Mo<sub>4</sub>Co<sub>2</sub>NiAg (Pmm2, no. 25), on the lattice of Mo4Co2CuNi by DFT-PBEsol => density of states N(E) averaged over approximately E<sub>F</sub> ± 0.4 eV 0.813 states/eV per atom
Pt<sub>2</sub>NbGe (Pmma, no. 51) by DFT-r2SCAN => optical reflectivity R at 450 nm 53 %, optical reflectivity R at 550 nm 55 %, optical reflectivity R at 633 nm 61 %, optical reflectivity R at 650 nm 61 %
Zn<sub>3</sub>CuO<sub>4</sub> (P-43m, no. 215) by DFT-PBEsol => cell length a 4.545 angstrom, ρ 5.726 g/cm^3, mean distance to the closest neighbouring atom 1.967 angstrom
Y<sub>6</sub>Ni<sub>2</sub>Sb (Immm, no. 71) by DFT-r2SCAN => minimum Ni–Ni interatomic distance 2.53 angstrom, Y–Ni nearest-neighbor distance 2.71 angstrom, Y–Sb nearest-neighbor distance 3.05 angstrom
P21/m Pt6Si5(001) on I41/amd LuVO4(100) by r2SCAN+rVV10 with HSE06 band edges (remark: this method failed a lab check: a barrier's change between two metals on one substrate) => E<sub>c</sub> − E<sub>F</sub> at the interface 0.40 eV, E<sub>F</sub> − E<sub>v</sub> at the interface 4.02 eV
HfTa<sub>2</sub>Sn<sub>3</sub> (Cmmm, no. 65) by DFT-r2SCAN => average volume per atom 22.3 Å3/atom
Nb<sub>4</sub>GeC<sub>2</sub>Sb (11-20) (P-6m2, no. 187), 6.5 Å film by vdW-DF2 => work function φ 3.99 eV
NbTeS<sub>4</sub> (P2<sub>1</sub>/c, no. 14) by vdW-DF3-opt2 => ρ 4.18 g/cm^3, energy relative to the most stable decomposition products 59 meV/atom, density of states at the Fermi level 0.16 per eV per atom
Mg<sub>3</sub>Pd<sub>4</sub>Al<sub>2</sub> (P-3m1, no. 164) by DFT-r2SCAN => ω<sub>p</sub> 6.78 eV, RMS Fermi velocity 8.80 ×10⁵ m/s, ρλ 9.73 ×10⁻¹⁶ Ω m², smallest principal plasma frequency 5.89 eV, maximum plasma frequency 7.18 eV, ρλ product along the best axis 8.85 ×10⁻¹⁶ Ω m²
C7H7ClN2 (Cc) by DFT-HSE06 => calculated smallest direct band-gap energy E<sub>g</sub>,dir 4.50 eV, calculated energy gap including spin-orbit interaction 4.35 eV
ordered TaSe<sub>1.5</sub>S<sub>0.5</sub> (P-6m2, no. 187) by r2SCAN+rVV10 => C<sub>11</sub> 176 GPa, C<sub>12</sub> 53.4 GPa, C<sub>13</sub> 8.5 GPa, C<sub>33</sub> 51.3 GPa, C<sub>44</sub> 10.0 GPa
LiCu<sub>3</sub>HfTeS<sub>3</sub> (R3m, no. 160), Ni<sub>Cu</sub> by the study of a defect (r2SCAN, against HSE06's band edges) => defect formation energy (DFE) with E<sub>F</sub> at the center of the band gap, under defect-favoring growth conditions 0.73 eV
Ti<sub>2</sub>CuGa<sub>3</sub> (Cm, no. 8) by DFT-r2SCAN => number of 4p electrons per gallium atom in filled states 2.5, DOS-weighted average of E − E<sub>F</sub> over occupied Ga 4p states -3.74 eV
calcium titanate-type magnesium aluminate, Mn<sub>Mg</sub>, 1 in 6 by DFT-PBEsol => total magnetic moment per cell 5 μB, maximum local spin moment 4.194 μB
HgCdSSe (P6<sub>3</sub>mc, no. 186) by WC (remark: doubtful: it includes the strain energy of another functional's geometry) => E<sub>f</sub> -0.36 eV per atom
SrPaCl<sub>6</sub> (C2/m, no. 12) by DFT-HSE06 => calculated smallest direct band-gap energy E<sub>g</sub>,dir 3.31 eV